rhombohedral NiAg [R-3m] | EAM (force field) | cell volume V (hexagonal axes, Z = 3) 87.31 Å³
Co3Ni3Cu2 [Pmn21] | GGA-PBEsol | cell volume V (Z = 2) 170.0 Å³
zinc-blende GaBi [F-43m] | GGA-PBE | cell volume V (8 atoms) 268.5 Å³ | volume per atom 33.56 Å³
tetragonal BaTa4O6 [P4/mmm] | r²SCAN | cell volume V (11 atoms) 143.1 Å³
ThBiSe [P4/nmm] | SevenNet-l3i5 (machine-learned potential) | cell volume V 172.0 Å³ | number of formula units Z 2 | volume per atom 28.67 Å³
cubic PdP4S3 [I-43m] | r²SCAN+rVV10 | cell volume V (64 atoms) 2029 Å³
C12H13CdI2N5 [P-1] | r²SCAN+rVV10 | cell volume V 815.1 Å³ | number of atoms in the cell 66
orthorhombic TiMo3Si2 [Fmm2] | vdW-DF3-opt1 | cell volume V 347.9 Å³ | number of atoms in the cell 24
Pb2Cd3SeTe4 [I4mm] | r²SCAN | cell volume V (20 atoms) 599.8 Å³ | volume per atom 29.99 Å³
rhombohedral AlV4S8 [R3m] | r²SCAN | cell volume V (hexagonal axes) 684.5 Å³ | number of atoms in the cell 39
tetragonal TaNb2N3 [P4/mmm] | GGA-PBEsol | cell volume V (6 atoms) 75.06 Å³
triclinic Cu2ZnSiSe3S [P1] | r²SCAN | cell volume V (8 atoms) 162.2 Å³
triclinic C16H28O2S2Si4 [P-1] | r²SCAN+rVV10 | cell volume V (Z = 1) 541.3 Å³
rhombohedral Ba2RhCu2 [R-3m] | PET-MAD-S 1.6 (machine-learned potential) | cell volume V (hexagonal axes) 475.4 Å³ | number of atoms in the cell 15
orthorhombic La2CuO4 | GGA-PBEsol | cell volume V 373.7 Å³ | number of formula units Z 4 | volume per atom 13.35 Å³
PrMn6Ge4Si2 [P6/mmm] | GGA-PBE | cell volume V 190.1 Å³ | number of formula units Z 1